Simulation summary

crystal	symmetry	theory	remark	result
tetragonal TiSrO3	No. 99	GGA-PBE	-	volume of the conventional unit cell (Z = 1) 61.26 Å³
orthorhombic In2RhIr	No. 47	PET-MAD-S 1.6 (machine-learned potential)	doubtful: it relaxed to a cell whose proportions differ from the given one's by over 8%	unit cell volume (Z = 1) 66.66 Å³
monoclinic InPt2Pd2	No. 15	r²SCAN	-	conventional cell volume 318.6 Å³; number of formula units Z 4
rhombohedral BiInNa2I6	No. 146	HSE	-	cell volume (hexagonal axes) 1282 Å³; number of formula units Z 3; volume per atom 42.72 Å³
Ti2Nb2MoNi	P4mm	GGA-PBEsol	-	unit-cell volume (Z = 1) 92.59 Å³
monoclinic Sc4N2Se3	No. 12	GGA-PBEsol	-	unit-cell volume 334.4 Å³; number of formula units Z 2
cubic Ta	No. 229	EAM (force field)	-	unit cell volume 36.07 Å³; number of atoms in the cell 2; volume per atom 18.03 Å³
monoclinic AlGa5PN2As3	No. 6	GGA-PBEsol	-	unit cell volume (12 atoms) 216.2 Å³
hexagonal ZnCaGe	No. 194	r²SCAN	-	conventional cell volume (12 atoms) 263.0 Å³
monoclinic AcSbS3	No. 14	r2SCAN+rVV10	-	unit cell volume (Z = 4) 518.8 Å³; volume per atom 25.94 Å³
monoclinic AlB3PNAs2	No. 8	GFN1-xTB (tight binding)	-	unit-cell volume (16 atoms) 202.0 Å³
tetragonal FeAlCo2	No. 123	EAM (force field)	-	volume of the unit cell (Z = 1) 48.21 Å³